Simulation summary

Calculations on CuAl (space group Pm-3m) with DFT-LDA yield a cell volume V of 25.15 Å³, a number of formula units Z of 1 and a volume per atom of 12.58 Å³.
With rigid-ion Morse (force field), we obtain for MgCaO<sub>2</sub> (space group R-3m) a conventional cell volume (hexagonal axes) of 138.5 Å³ and a number of atoms in the cell of 12.
With DFT (r2SCAN), we obtain for YCu4Au (space group F-43m) a cell volume of 353.0 Å³ and a number of atoms in the cell of 24.
Calculations on In2Al2P3As (space group R3m) with MS0 yield a unit-cell volume (hexagonal axes) of 568.5 Å³ and a number of formula units Z of 3.